Task: estimate the r2SCAN+rVV10 result for ordered BaHf0.5Ti0.5O3 (space group P4mm).
Answer: mass per unit volume 7.26 g/cc, energy above the convex hull of competing phases 2 meV/atom and E_coh per atom 6.92 eV atom⁻¹

Task: estimate the r2SCAN meta-GGA result for Ca2GaGe (space group Amm2).
Answer: mass per unit volume 3.64 g/cc, energy above the convex hull of competing phases -7 meV/atom, E_coh per atom 3.42 eV atom⁻¹ and N(EF) 0.26 per eV per atom

Q: What does r2SCAN meta-GGA give for NaC2N3 (space group P2_1/c)?
A: The mass per unit volume is 1.98 g/cc, the energy above the convex hull of competing phases is 37 meV/atom and the E_coh per atom is 5.32 eV atom⁻¹.

Q: What does r2SCAN+rVV10 give for BeCoSbS2 (space group Pca2_1)?
A: The mass per unit volume is 5.39 g/cc, the energy above the convex hull of competing phases is 83 meV/atom and the E_coh per atom is 4.22 eV atom⁻¹.

Q: What does GGA-PBEsol give for tin monocarbide (SnC) (space group P6_3mc)?
A: The mass per unit volume is 6.817 g/cc, the average nearest-neighbor distance ⟨dNN⟩ is 2.178 angstrom, the a-axis lattice constant is 3.556 angstrom, the cell parameter along the c axis is 11.63 angstrom and the smallest separation between any tin atom and another atom is 2.177 angstrom.

Task: estimate the r2SCAN+rVV10 result for PbLa5Te4 (space group I4/m).
Answer: mass per unit volume 6.84 g/cc, energy above the convex hull of competing phases -7 meV/atom, E_coh per atom 5.11 eV atom⁻¹ and N(EF) 0.54 per eV per atom

Q: What does r2SCAN+D3(BJ) give for Hf2SSe2Te (space group P3m1)?
A: The mass per unit volume is 7.160 g/cc, the average nearest-neighbor distance ⟨dNN⟩ is 2.661 angstrom, the a-axis lattice constant is 3.771 angstrom, the cell parameter along the c axis is 12.70 angstrom and the mean distance d_avg of the 6 nearest atoms from the Hf site is 2.690 angstrom.

Task: estimate the r2SCAN+rVV10 result for non-crystalline As14Se86 (remark: a learned potential made the glass).
Answer: dens. 4.19 g/cc

Task: estimate the r2SCAN+rVV10 result for non-crystalline Ge31As8Sb23Te38 (remark: a learned potential made the glass).
Answer: dens. 5.63 g/cc

Q: What does r2SCAN meta-GGA give for Ba3RuP3 (space group P-1)?
A: The mass per unit volume is 5.03 g/cc, the energy above the convex hull of competing phases is 102 meV/atom, the E_coh per atom is 4.32 eV atom⁻¹ and the N(EF) is 0.13 per eV per atom.

Task: estimate the r2SCAN meta-GGA result for LiLa4CuO8 (space group Cmmm).
Answer: mass per unit volume 6.85 g/cc

Task: estimate the optB86b-vdW result for TiW2O8 (space group C2/m).
Answer: mass per unit volume 5.97 g/cc and energy above the convex hull of competing phases 70 meV/atom